Calculated properties

| crystal | functional | remark | result |
|---|---|---|---|
| Au(111) on an Al$_{2}$Ge$_{2}$O$_{7}$(11-1) substrate | r2SCAN+rVV10 with HSE06 band edges | this method failed a lab check: a barrier's change between two metals on one substrate | electron Schottky barrier 1.72 eV; hole Schottky barrier 3.94 eV |
| PtSe$_{2}$(0001) on a rhombohedral Al$_{2}$O$_{3}$(0001) substrate | r2SCAN+rVV10 with HSE06 band edges | this method failed a lab check: a barrier's change between two metals on one substrate | electron Schottky barrier 5.99 eV; hole Schottky barrier 2.21 eV |
| Hf$_{2}$Te(100) on an Y$_{2}$Ti$_{2}$O$_{7}$(110) substrate | r2SCAN+rVV10 with HSE06 band edges | this method failed a lab check: a barrier's change between two metals on one substrate | electron Schottky barrier 0.52 eV; hole Schottky barrier 3.98 eV |
| RuB2 on ZnO(10-10) | r2SCAN with HSE06 band edges | this method failed its lab check | electron Schottky barrier -0.06 eV; hole Schottky barrier 2.56 eV |
| Ru(0001) on a RuGa$_{2}$(001) substrate | r2SCAN+rVV10 with HSE06 band edges | this method failed a lab check: a barrier's change between two metals on one substrate | electron Schottky barrier 0.90 eV; hole Schottky barrier -0.31 eV |
| Ba on 3C-SiC(001) | r2SCAN with HSE06 band edges | this method failed its lab check | electron Schottky barrier 0.98 eV; hole Schottky barrier 1.24 eV |
| film of TiO$_{1.71}$N$_{0.19}$ on InAs | r2SCAN with hybrid band edges | a learned potential made the glass; this method failed its lab check | conduction-edge offset (barrier for electrons) 1.742 eV; valence-edge offset (barrier for holes) 1.933 eV |
| Ru$_{4}$Si$_{3}$(001) on a CaS(100) substrate | r2SCAN+rVV10 with HSE06 band edges | this method failed a lab check: a barrier's change between two metals on one substrate | electron Schottky barrier 1.15 eV; hole Schottky barrier 2.24 eV |
| ScPd on Ge(111) | r2SCAN with HSE06 band edges | this method failed its lab check | electron Schottky barrier 0.31 eV; hole Schottky barrier 0.35 eV |
| LaH$_{2}$(111) on a RuSb$_{2}$(101) substrate | r2SCAN+rVV10 with HSE06 band edges | this method failed a lab check: a barrier's change between two metals on one substrate | electron Schottky barrier 0.390 eV; hole Schottky barrier 0.132 eV |
| Ga/AlGaSb$_{2}$(110) metal-semiconductor junction | r2SCAN with HSE06 band edges | this method failed a lab check: a barrier's change between two contacts on one III–V crystal; this method failed a lab check: a barrier's change between two nitrides or other such compounds on Si or Ge | electron Schottky barrier 0.60 eV; hole Schottky barrier 0.25 eV |
| P63/mmc Co(0001) on P-3c1 Mg4Nb2O9(0001) | r2SCAN+rVV10 with HSE06 band edges | this method failed a lab check: a barrier's change between two metals on one substrate | electron Schottky barrier 2.42 eV; hole Schottky barrier 2.83 eV |
| WIr/α-Ga$_{2}$O$_{3}$(11-20) metal-semiconductor junction | r2SCAN with HSE06 band edges | this method failed its lab check | electron Schottky barrier 0.82 eV; hole Schottky barrier 3.81 eV |
| MoP(10-11) on an AgGaTe$_{2}$(110) substrate | r2SCAN+rVV10 with HSE06 band edges | this method failed a lab check: a barrier's change between two metals on one substrate | electron Schottky barrier 0.78 eV; hole Schottky barrier 0.28 eV |
| Mo/AlGaN$_{2}$(000-1) metal-semiconductor junction | r2SCAN with HSE06 band edges | this method failed its lab check | electron Schottky barrier 1.91 eV; hole Schottky barrier 2.27 eV |
| TiAl$_{3}$(101) on a NbFeSb(110) substrate, fit 2 | r2SCAN+rVV10 with HSE06 band edges | this method failed a lab check: a barrier's change between two metals on one substrate | electron Schottky barrier 0.553 eV; hole Schottky barrier 0.703 eV |